Computed values

crystal & symmetry & theory & ħω_p [eV] & RMS Fermi velocity [×10⁵ m/s] & product of electrical resistivity ρ and carrier mean free path λ [×10⁻¹⁶ Ω m²] & minimum plasma frequency [eV] & largest principal value of ωp [eV] & ρ0λ along the best axis [×10⁻¹⁶ Ω m²] \\
\hline
Nb2InB & P6_3/mmc, no. 194 & r2SCAN & 3.01 & 4.84 & 28.4 & 3.00 & 3.03 & 28.1 \\
LaPdPtGa2 & P4/nmm, no. 129 & r2SCAN & 4.32 & 4.77 & 13.7 & 2.52 & 4.98 & 10.3 \\